Calculated properties

At the PBEsol+DMFT at 600 K with a fixed double counting, paramagnetic level, ZrFe4As2 (P42/mnm) (double counting: fixed, kelvin: 600) shows a DMFT bandgap E_g in the PM phase of 0.0 eV, a mass renormalisation factor within DMFT of 2.7, a γ per formula unit (DMFT) of 104.8 mJ/(mol K²), a largest screened local moment along one axis from paramagnetic DMFT of 1.2 μB and a largest equal-time local moment along one axis in DMFT of 2.11 μB.
According to PBEsol+DMFT at 600 K with a fixed double counting, paramagnetic, CaMn3C4 (P-43m) (double counting: fixed, kelvin: 600) has a DMFT bandgap E_g in the PM phase of 0.0 eV, a mass renormalisation factor within DMFT of 2.1, a γ per formula unit (DMFT) of 69.3 mJ/(mol K²), a largest screened local moment along one axis from paramagnetic DMFT of 1.0 μB and a largest equal-time local moment along one axis in DMFT of 2.14 μB.
According to PBEsol+DMFT at 600 K, paramagnetic, LuFeI (P-3m1) (double counting: following, kelvin: 600) has a DMFT bandgap E_g in the PM phase of 0.0 eV, a mass renormalisation factor within DMFT of 1.8, a γ per formula unit (DMFT) of 12.4 mJ/(mol K²), a largest screened local moment along one axis from paramagnetic DMFT of 0.6 μB and a largest equal-time local moment along one axis in DMFT of 1.86 μB.
At the PBEsol+DMFT at 600 K with a fixed double counting, paramagnetic level, Cs2Ti2Sb2O (C2/m) (double counting: fixed, kelvin: 600) shows a DMFT bandgap E_g in the PM phase of 0.0 eV, a mass renormalisation factor within DMFT of 2.0, a γ per formula unit (DMFT) of 46.7 mJ/(mol K²), a largest screened local moment along one axis from paramagnetic DMFT of 0.7 μB and a largest equal-time local moment along one axis in DMFT of 1.62 μB.
According to PBEsol+DMFT at 600 K, paramagnetic, Ba2RuO3(BO3) (P4bm) (double counting: following, kelvin: 600) has a DMFT bandgap E_g in the PM phase of 0.0 eV, a largest screened local moment along one axis from paramagnetic DMFT of 2.0 μB and a largest equal-time local moment along one axis in DMFT of 2.44 μB.
According to PBEsol+DMFT at 600 K, paramagnetic, Co2VO4 (I41/amd) (double counting: following, kelvin: 600) has a DMFT bandgap E_g in the PM phase of 0.0 eV, a largest screened local moment along one axis from paramagnetic DMFT of 2.8 μB and a largest equal-time local moment along one axis in DMFT of 2.88 μB.
According to PBEsol+DMFT at 600 K, paramagnetic, Ba3Fe2O6 (I4/mmm) (double counting: following, kelvin: 600) has a DMFT bandgap E_g in the PM phase of 2.0 eV, a largest screened local moment along one axis from paramagnetic DMFT of 4.7 μB and a largest equal-time local moment along one axis in DMFT of 4.69 μB.
According to PBEsol+DMFT at 600 K, paramagnetic, manganese trifluoride (C2/c) (double counting: following, kelvin: 600) has a DMFT bandgap E_g in the PM phase of 2.6 eV, a largest screened local moment along one axis from paramagnetic DMFT of 3.9 μB and a largest equal-time local moment along one axis in DMFT of 3.97 μB.